With PBE0, we obtain for BeAl2O4 (Pnma) a calculated direct band gap of 9.13 eV. In the lab, BeAl2O4 (Pnma) shows a band gap of 9.0 eV (approximate value). With r2SCAN, we obtain for Nb1 Ti3 Zn2 (P4/mmm) a net magnetization of 0.0 μB per atom. Calculations on tin at the silicon position in amorphous N18.18O45.45Si36.36 (averaged over sites) with HSE06 (remark: this method missed its lab check in oxides; a learned potential made the glass; HSE06 spreads holes too much in silica) yield a vertical level position in the gap measured from E_V, charge change 0 to -1 of 5.44 eV, an E_c − E_vert(0→-1) of 0.01 eV, a vertical level position in the gap measured from E_V, charge change -1 to 0 of 1.59 eV, an E_c − E_vert(-1→0) of 3.86 eV, a vertical level position in the gap measured from E_V, charge change -2 to -1 of 1.96 eV and an E_c − E_vert(-2→-1) of 3.45 eV. Calculations on iron diboride (Pmmn) with r2SCAN yield an elastic modulus c44 of 205 GPa, an elastic modulus c55 of 119 GPa and an elastic modulus c66 of 176 GPa. With r²SCAN+rVV10, we obtain for Na1 Pa1 Rb2 Se4 (P2/m) an E_above_hull of 19 meV atom⁻¹, a cohesion energy of 4.11 eV/atom, a crystallographic density D_x of 4.97 g/cm^3 and a ΔH_f (incl. SOC) of -1.558 eV/atom. Calculations on Ca2 In1 O6 Sb1 (P2_1/c) (temp. 600 K) with r2SCAN yield a 50% quantile of the κ_L-weighted phonon frequency distribution of 66 1/cm and a 90% quantile of the κ_L-weighted phonon frequency distribution of 297 1/cm. Calculations on Pd2GaBi (Pmmn) with r2SCAN yield an abs. cross section per particle volume (small sphere in water, 400–700 nm) of 17 μm²/μm³ and an abs. cross section per particle volume (small sphere in water, 700–1350 nm) of 4.4 μm²/μm³. Calculations on Fe2PtPd (P4/mmm) with LDA yield a density of states within about 0.2 eV of the Fermi energy of 0.720 states/eV per atom, a ⟨v_F⟩ of 4.147 10⁵ m/s, a spin polarization near the Fermi level of -26.41 % and a largest local magnetic moment (spin contribution) of 2.701 μB. Calculations on a germanium vacancy defect in Ag1 Cu1 Ge1 Hg1 S4 (I-4) with r²SCAN with HSE06 band edges (remark: further charges may be stable) yield a ZPL energy for hole capture by the +1 charge state of 0.52 eV, a Franck–Condon shift for hole capture at charge +1 of 0.38 eV, an average phonon energy for hole capture in charge state +1 of 16 meV, a lower-bound estimate of the Huang–Rhys parameter S for hole trapping in charge state +1 of 24.0 and a classical barrier for nonradiative hole capture in charge state +1 of 0.01 eV. With PBE0, we obtain for Cs1 F6 Ge1 Li1 (P312) a calculated smallest direct gap of 9.268 eV. Calculations on Au1 Ba2 Cu1 O4 (P4/mmm) with HSE06 yield a calculated energy gap of 0.0 eV. Calculations on Cu4 Ge2 Y1 (Cmmm) with r2SCAN yield a G of 53.5 GPa, a modulus of elasticity in tension of 139 GPa, a negative ratio of transverse to axial strain of 0.30, a crystallographic density D_x of 7.59 g/cm^3, a bulk modulus of 117 GPa and a Ranganathan–Ostoja-Starzewski anisotropy index of 0.72. Calculations on C1 Hf1 N1 Zr1 (I4_1md) with mBEEF yield an average volume per atom of 12 Å3/atom. With r2SCAN, we obtain for Ba2MgB6O12 (R-3) an rms displacement of O along c at 298 K of 0.136 angstrom and a r.m.s. amplitude of thermal vibration of O transverse to the c-axis at T = 298 K of 0.081 angstrom. With r²SCAN+U, we obtain for B2 Co1 O6 Si1 (R-3) (temp. 300 K) a median heat-carrier MFP of 50 nm, a κ-weighted median phonon speed of 5.1 km s⁻¹ and a median phonon lifetime (heat-carrying modes) of 8.8 ps. With HSE06 + SOC, we obtain for free holes in rhodium triantimonide (Im-3) a thermopower at 600 K for a doping level of 1e+18 cm⁻³ of 91 μV/K and a thermopower at 600 K for a doping level of 1e+19 cm⁻³ of 98 μV/K.